Calculated properties

Boltzmann equation in r2SCAN, with F's mass set to 4.8 predicts that KYBeF6 (P21/m) (temperature: 300, mass of: F, mass: 4.8) has a mean width of the phonons, as a share of their frequency, at 300 K by the Boltzmann equation in r2SCAN, with one element's mass changed of 8.11 %.